DFT results

With r²SCAN, we obtain for orthorhombic zirconium molybdenum ruthenium silicide (Zr$_{3}$MoRu$_{2}$Si$_{3}$) (space group Amm2) a cell volume (Z = 2) of 289.7 Å³.

Calculations on tetragonal ZrFe$_{4}$Be$_{8}$ intermetallic (space group I4/mmm) with r²SCAN yield a unit-cell volume (Z = 2) of 273.3 Å³.

Calculations on CdP$_{2}$Si chalcopyrite with GGA-PBEsol yield a cell volume of 335.5 Å³ and a number of atoms in the cell of 16.

With r²SCAN, we obtain for monoclinic VPd$_{2}$Pt$_{6}$ intermetallic (space group C2/m) a cell volume V of 269.5 Å³ and a number of formula units Z of 2.